DFT results

Al<sub>3</sub>AgMg (space group P-1, no. 2)
functional: DFT (r2SCAN)
reflectance at a wavelength of 450 nm: 81 %
reflectance at a wavelength of 550 nm: 80 %
reflectance at a wavelength of 633 nm: 80 %
reflectance at a wavelength of 650 nm: 80 %

Mg<sub>2</sub>GeS<sub>4</sub> (space group Pnma, no. 62), Mg-on-Ge antisite defect
functional: r2SCAN with HSE06 band edges
remark: further charges may be stable
zero-phonon line for electron capture in charge state +2: 1.94 eV

Cu<sub>5</sub>Ir<sub>5</sub>La<sub>2</sub> (space group Pmmm, no. 47)
functional: DFT (r2SCAN)
E<sub>f</sub>: -0.38 eV atom⁻¹

FeLuCsS<sub>3</sub> (space group Cmcm, no. 63)
functional: r2SCAN+rVV10
energy above the hull (EAH): 25 meV per atom
atomisation energy per atom: 4.86 eV atom⁻¹
density: 4.96 g/cm^3

CrSrF<sub>4</sub> (space group C2/c, no. 15)
functional: r2SCAN+U
first-neighbor distance r(Cr–F): 1.98 angstrom
first-neighbor distance r(Sr–F): 2.47 angstrom

InCu<sub>3</sub>La<sub>2</sub>Ge<sub>4</sub> (space group P-4m2, no. 115)
functional: DFT (r2SCAN)
Im ε<sub>inter</sub> at ħω = 0.5 eV: 46
Im ε<sub>inter</sub> at ħω = 0.75 eV: 36
Im ε<sub>inter</sub> at ħω = 1 eV: 28
Im ε<sub>inter</sub> at ħω = 1.25 eV: 28
Im ε<sub>inter</sub> at ħω = 1.5 eV: 27
Im ε<sub>inter</sub> at ħω = 2 eV: 23

HfPdF<sub>6</sub> (space group R-3, no. 148), (10-11) surface plane, outermost layer half a plane of Pd, subsurface F, from the bulk band edges
functional: hybrid DFT (HSE06)
surface ionization potential (IP): 9.57 eV

CH<sub>3</sub>O<sub>3</sub>PPb (space group R-3, no. 148), (10-10) surface plane, outermost layer H (out of H<sub>2</sub>O), subsurface H, HC (out of H<sub>3</sub>CPO), H, H, CO, O (out of HO), H<sub>2</sub>P (out of H<sub>2</sub>CP), Pb, O, HO (out of H<sub>2</sub>O) and CO, from the bulk band edges
functional: hybrid DFT (HSE06)
surface ionization potential (IP): 6.82 eV

Ir<sub>3</sub>Rh<sub>4</sub>Mg (space group C2/m, no. 12)
functional: DFT (r2SCAN)
calculated band gap with SOC: 0.00 eV

Al<sub>7</sub>Sr<sub>2</sub> (space group P-3m1, no. 164)
functional: DFT (r2SCAN)
Sr-site V<sub>zz</sub>: 1.53 ×10²¹ V/m²
quadrupole asymmetry parameter for strontium: 0.00
absolute value of eQV_zz/h at the strontium nucleus: 11.3 MHz
highest Sr NQR frequency: 1.88 MHz

non-crystalline Si<sub>0.83</sub>P<sub>0.17</sub>O<sub>2.085</sub>
functional: r2SCAN+rVV10
remark: a learned potential made the glass; this method failed its lab check; its conductivities tend to be low
AF thermal conductivity at 100 K: 0.420 W/mK
AF thermal conductivity at 150 K: 0.586 W/mK
AF thermal conductivity at 200 K: 0.704 W/mK
AF thermal conductivity at 250 K: 0.790 W/mK
AF thermal conductivity at 400 K: 0.949 W/mK
AF thermal conductivity at 500 K: 1.01 W/mK

Al<sub>2</sub>BiSe<sub>4</sub> (space group P4/nnc, no. 126), Se vacancy, growth conditions giving the lowest defect formation energy
functional: r2SCAN+rVV10 with HSE06 band edges
formation energy (charge +2, Fermi level at VBM): -0.44 eV
formation energy (charge +1, Fermi level at VBM): 1.27 eV
formation energy (charge 0, Fermi level at VBM): 2.35 eV
formation energy (charge -1, Fermi level at VBM): 4.45 eV
formation energy (charge -2, Fermi level at VBM): 5.90 eV
formation energy (charge -3, Fermi level at VBM): 8.33 eV

AgSr<sub>2</sub> (space group C2/m, no. 12)
functional: DFT (r2SCAN)
elastic modulus c<sub>11</sub>: 24.9 GPa
elastic modulus c<sub>12</sub>: 15.3 GPa
elastic modulus c<sub>13</sub>: 11.4 GPa
elastic modulus c<sub>22</sub>: 30.1 GPa
elastic modulus c<sub>23</sub>: 12.5 GPa
elastic modulus c<sub>33</sub>: 39.4 GPa

AuMnZr<sub>6</sub> (space group Fmmm, no. 69)
functional: DFT-PBEsol
density of states within about 0.4 eV of the Fermi energy: 1.099 states/eV per atom

Zn<sub>2</sub>LaBaGe<sub>2</sub> (space group P-3m1, no. 164)
functional: DFT (r2SCAN)
Ba 5p orbital occupancy per atom: 6.0
barycentre of the filled part of the Ba 5p band referenced to the Fermi energy: -13.95 eV
La 5d orbital occupancy per atom: 2.3
barycentre of the filled part of the La 5d band referenced to the Fermi energy: -2.21 eV
La 4f orbital occupancy per atom: 0.2
barycentre of the filled part of the La 4f band referenced to the Fermi energy: -1.68 eV

Cd<sub>8</sub>S<sub>7</sub>Se (space group R3m, no. 160)
functional: hybrid DFT (HSE06)
calculated maximum gap around the Fermi energy: 1.686 eV
calculated electronic gap between occupied and empty levels: 1.686 eV

Ba3Pd2Sn4 (space group C2/m)
functional: DFT (r2SCAN)
elastic modulus c<sub>44</sub>: 22.0 GPa
elastic modulus c<sub>55</sub>: 25.2 GPa
elastic modulus c<sub>66</sub>: 19.2 GPa
elastic modulus c<sub>15</sub>: -9.7 GPa
elastic modulus c<sub>25</sub>: -15.4 GPa
elastic modulus c<sub>35</sub>: -11.9 GPa

PdRhMgY (space group F-43m, no. 216)
functional: DFT (r2SCAN)
remark: elastically unstable
density: 7.39 g/cm^3

LaY3Se4 (space group P63/mmc)
functional: r2SCAN+rVV10
bulk modulus: 82 GPa

IrTaGe (space group F-43m, no. 216), +2% biaxial strain parallel to (110)
functional: DFT-PBEsol
energy difference ΔE with respect to the unstrained lattice: 14.38 meV per atom
avg. in-plane stress (+ = tension): 6.303 GPa

In2Se3 (space group P63mc), carriers: both
functional: hybrid DFT (HSE06)
smallest HSE06-calculated vertical energy distance from the hole band to the next band near the VB edge: 0.16 eV
HSE06-calculated contrast of electron vs. hole directions: 33.0
larger of the average electron and hole effective masses in HSE06: 0.79 m₀

AlZnAu<sub>2</sub>Ba (space group I-4m2, no. 119)
functional: DFT (r2SCAN)
mean atoms-in-molecules (AIM) charge on Ba: 1.32 e
mean atoms-in-molecules (AIM) charge on Au: -1.56 e
mean atoms-in-molecules (AIM) charge on Zn: 0.33 e
mean atoms-in-molecules (AIM) charge on Al: 1.48 e

ZnCdMg<sub>2</sub>S<sub>4</sub> (space group I-42m, no. 121), S vacancy
functional: r2SCAN with HSE06 band edges
zero-phonon line for electron capture in charge state +1: 1.87 eV
relaxation energy for electron capture in charge state +1: 1.03 eV
mean phonon energy E<sub>ph</sub> for capture of an electron by the +1 charge state: 19 meV
lower limit of the Huang-Rhys parameter for electron capture at q = +1: 53.2
classical ΔE<sub>b</sub> for nonradiative electron capture at charge +1: 0.17 eV
luminescence peak if a centre of charge +1 captures an electron radiatively: 0.84 eV

Al<sub>7</sub>ScN<sub>8</sub> (space group Cm, no. 8), N-on-Al antisite defect, 2a site (0.51, 0, 0.01), most favorable growth conditions for the defect
functional: r2SCAN with HSE06 band edges
formation energy ΔE<sub>f</sub> with the Fermi level at the center of the bandgap: 7.46 eV

GaZn<sub>2</sub>O<sub>2</sub>N (space group Cmc2<sub>1</sub>, no. 36)
functional: DFT (r2SCAN)
lattice thermal conductivity along the a axis at 300 K from the Boltzmann transport equation with r2SCAN: 33.05 W/mK
κ<sub>L</sub> along b at 300 K (r2SCAN, phonon BTE): 37.32 W/mK
κ<sub>L</sub> along c at 300 K (r2SCAN-BTE): 39.97 W/mK
thermal-conductivity-weighted median phonon mean free path at 300 K from r2SCAN BTE calculations: 206.4 nm
direction-averaged phonon thermal conductivity of the isotopically pure crystal at 300 K from the Boltzmann transport equation with r2SCAN: 38.86 W/mK
four-phonon contribution to the total scattering rate of heat-carrying phonons at 300 K (BTE, r2SCAN): 7.5 %

VSbO<sub>5</sub> (space group C2/c, no. 15)
functional: DFT (r2SCAN)
energy above the hull (EAH): 0.0 meV per atom
atomisation energy per atom: 5.04 eV atom⁻¹
density: 4.17 g/cm^3
ΔE<sub>f</sub> with SOC: -1.975 eV atom⁻¹

Ti<sub>3</sub>Zr<sub>4</sub> (space group P6<sub>3</sub>/m, no. 176)
functional: DFT (r2SCAN)
reflectance at a wavelength of 450 nm: 61 %
reflectance at a wavelength of 550 nm: 61 %
reflectance at a wavelength of 633 nm: 62 %
reflectance at a wavelength of 650 nm: 61 %

TiSr<sub>2</sub>BaO<sub>5</sub> (space group Immm, no. 71)
functional: DFT (r2SCAN)
splitting of the top two valence bands: 0.00 eV

CuK<sub>2</sub>Cs<sub>4</sub>Si<sub>2</sub>O<sub>8</sub> (space group P4<sub>2</sub>/mnm, no. 136), for T = 300 K
functional: DFT (r2SCAN)
frequency at which the normalised accumulated lattice thermal conductivity for 100 nm crystallites reaches 50%: 39 cm⁻¹
frequency at which the normalised accumulated lattice thermal conductivity for 100 nm crystallites reaches 90%: 299 cm⁻¹

C<sub>4</sub>H<sub>2</sub>OS<sub>4</sub> (space group P2<sub>1</sub>/c, no. 14)
functional: r2SCAN+rVV10
calculated minimum direct band gap: 2.57 eV

Mg<sub>2</sub>Cd<sub>2</sub>S<sub>3</sub>Se (space group Pmm2, no. 25)
functional: DFT-PBEsol
E<sub>f</sub>: -0.99 eV atom⁻¹

Ir<sub>3</sub>Rh<sub>5</sub>Co<sub>2</sub> (space group C2/m, no. 12)
functional: DFT (r2SCAN)
maximum ρλ over the transport axes: 10.9 ×10⁻¹⁶ Ω m²